When interstitial N in Hf3ZnN [Cmcm] is calculated with r2SCAN, the E$_{bind}$ (single N interstitial) is 1.97 eV, the relaxation volume of one N interstitial is 3.9 Å3 and the ΔM$_{tot}$ of the cell on adding one N atom is 0.00 μB.